Computed values

1. Li$_4$TaVO$_6$ in C2: r2SCAN+U mean net atomic charge of Li from Bader analysis 0.90 e, mean net atomic charge of Ta from Bader analysis 2.94 e, mean net atomic charge of V from Bader analysis 1.90 e, mean net atomic charge of O from Bader analysis -1.41 e
2. Ta$_6$NbW$_3$ in P2$_1$/m: r²SCAN mean net atomic charge of Ta from Bader analysis 0.37 e, mean net atomic charge of Nb from Bader analysis 0.18 e, mean net atomic charge of W from Bader analysis -0.79 e